SevenNet-l3i5 (machine-learned potential) predicts that MgHgZn2SeS3 (space group Cm) has a cell volume V (16 atoms) of 374.8 Å³.

r2SCAN+SOC predicts that intermetallic MgIn8 (space group I4/mmm) has a conventional cell volume (18 atoms) of 458.4 Å³.

PBEsol predicts that intermetallic NiMo (space group Pm-3m) has a cell volume V (2 atoms) of 25.88 Å³.

PET-OMat-S (machine-learned potential) gives Mg2ZrCu (space group I4/mmm) a cell volume V (16 atoms) of 308.0 Å³.

GFN1-xTB (tight binding) predicts that pseudobrookite MgTi2O5 has a unit cell volume (32 atoms) of 318.4 Å³.

PBEsol gives intermetallic TaWIrNi5 (space group Amm2) a unit cell volume of 196.0 Å³ and a number of formula units Z of 2.

LDA predicts that Bi4NO4I (space group C2/m) has a unit cell volume (20 atoms) of 366.0 Å³ and a volume per atom of 18.30 Å³.

r²SCAN predicts that intermetallic VMn3Co4 (space group I4/mmm) has a unit cell volume of 189.3 Å³, a number of formula units Z of 2 and a volume per atom of 11.83 Å³.

r²SCAN predicts that intermetallic Th7Pt3 (space group P63mc) has a volume of the unit cell (Z = 2) of 566.2 Å³ and a volume per atom of 28.31 Å³.

r2SCAN+rVV10 gives InHfSbS5 (space group C2/m) a conventional cell volume of 754.2 Å³, a number of formula units Z of 4 and a volume per atom of 23.57 Å³.

MACE-MPA-0 (machine-learned potential) predicts that Cs2InCrI2Cl4 (space group I4/mmm) has a unit cell volume of 746.0 Å³ and a number of atoms in the cell of 20.

HSE06+D3 gives C16H10CdN4O2 (space group P-1) a unit cell volume of 339.1 Å³ and a number of atoms in the cell of 33.

vdW-DF-cx gives intermetallic IrPtAl2 (space group Cmmm) a unit cell volume of 111.8 Å³ and a number of atoms in the cell of 8.

r2SCAN+rVV10 gives NaNiO2 (sodium nickel oxide) (space group P21/c) a cell volume (8 atoms) of 77.22 Å³.

SevenNet-l3i5+D3(BJ) (machine-learned potential) predicts that 2H-CuGaO2 (space group P63/mmc) has a unit cell volume (Z = 2) of 88.58 Å³ and a volume per atom of 11.07 Å³.

r²SCAN predicts that PtCu8 (space group P-1) has a volume of the unit cell (9 atoms) of 107.5 Å³ and a volume per atom of 11.95 Å³.